At the PBEsol level, BiInS$_2$ in R3m, #160 shows a wavenumber of the lowest-lying optical phonon at the Brillouin zone centre (negative if imaginary) of 47.79 1/cm, an average κ$_L$ at 300 K of 0.868 W/m·K, a κ$_L$ (⊥ c, 300 K) of 1.038 W/m·K, a κ$_L$ along the c axis at 300 K of 0.527 W/m·K and a lattice thermal conductivity (κ$_{xx}$ + κ$_{yy}$ + κ$_{zz}$)/3 at 300 K with one isotope per element of 0.868 W/m·K.